{"compound": "SrAlGa4", "space_group": "#191", "method": "r2SCAN", "remark": "doubtful", "electronic density of states near the Fermi level (within about 0.2 eV) [states/eV per atom]": 0.320}
{"compound": "Nb8Mn", "space_group": "#69", "system": "at 4 GPa", "method": "PBEsol", "electronic density of states near the Fermi level (within about 0.2 eV) [states/eV per atom]": 1.091}
{"compound": "PbNbO3", "space_group": "#221", "method": "LDA", "electronic density of states near the Fermi level (within about 0.2 eV) [states/eV per atom]": 0.387, "Hill-averaged shear modulus GH [GPa]": 41.27, "Young's modulus E in the Hill approximation [GPa]": 116.2, "elastic tensor component C11 [GPa]": 382.8, "elastic tensor component C12 [GPa]": 125.8, "elastic tensor component C44 [GPa]": 14.49}
{"compound": "Rb2CoF4", "space_group": "#139", "system": "-1% uniaxial strain along [110]", "method": "r2SCAN", "electronic density of states near the Fermi level (within about 0.2 eV) [states/eV per atom]": 0.603, "electron spin polarization in an energy window around EF [%]": -100, "maximum spin magnetic moment on a single atom [μ_B]": 2.748, "stress along the uniaxial loading direction (positive for tension) [GPa]": -0.743}